crystal; space group; case; functional; result
BiPO4; P21/m; -; r²SCAN; "mean specific surface energy of the Wulff polyhedron 0.53 J m-2; area fraction of the dominant facet family in the Wulff shape 36 %; flatness of the equilibrium crystal shape 1; elongation of the Wulff shape 1.45; Wulff crystal sphericity 0.85; ΔEf (5 nm particle) -2.028 eV/atom"
Cd2GeO4; Fddd; -; r²SCAN; "mean specific surface energy of the Wulff polyhedron 0.79 J m-2; area fraction of the dominant facet family in the Wulff shape 71 %; flatness of the equilibrium crystal shape 1.24; elongation of the Wulff shape 1.06; Wulff crystal sphericity 0.89; ΔEf (5 nm particle) -1.473 eV/atom"
NbKO2; P63/mmc, no. 194; -; r²SCAN; "mean specific surface energy of the Wulff polyhedron 0.82 J m-2; area fraction of the dominant facet family in the Wulff shape 48 %; flatness of the equilibrium crystal shape 1.96; elongation of the Wulff shape 1; ΔEf (5 nm particle) -2.232 eV/atom"
Be2BaN2; I4/mcm, no. 140; -; r²SCAN; "mean specific surface energy of the Wulff polyhedron 1.04 J m-2; area fraction of the dominant facet family in the Wulff shape 42 %; flatness of the equilibrium crystal shape 1.37; elongation of the Wulff shape 1; Wulff crystal sphericity 0.94; ΔEf (5 nm particle) -1.037 eV/atom"
rock-salt SrO; Fm-3m; -; r²SCAN; "mean specific surface energy of the Wulff polyhedron 0.62 J m-2; flatness of the equilibrium crystal shape 1; elongation of the Wulff shape 1; ΔEf (5 nm particle) -2.876 eV/atom"
NdRbTe4; P4/nbm, no. 125; face: (0 0 1); r2SCAN+rVV10; "mean specific surface energy of the Wulff polyhedron 0.46 J m-2; area fraction of the dominant facet family in the Wulff shape 27 %; flatness of the equilibrium crystal shape 1.33; elongation of the Wulff shape 1; Wulff crystal sphericity 0.95; ΔEf (5 nm particle) -1.015 eV/atom"
CaBeF4; I41/a; -; r²SCAN; "mean specific surface energy of the Wulff polyhedron 0.69 J m-2; area fraction of the dominant facet family in the Wulff shape 29 %; flatness of the equilibrium crystal shape 1.28; elongation of the Wulff shape 1; Wulff crystal sphericity 0.95; ΔEf (5 nm particle) -3.834 eV/atom"
ThTeS; Pnma, no. 62; face: (2 1 0); r2SCAN+rVV10; "mean specific surface energy of the Wulff polyhedron 0.83 J m-2; flatness of the equilibrium crystal shape 1.01; elongation of the Wulff shape 1.11; ΔEf (5 nm particle) -1.800 eV/atom; proportion of the equilibrium crystal habit covered by {210} faces 8 %"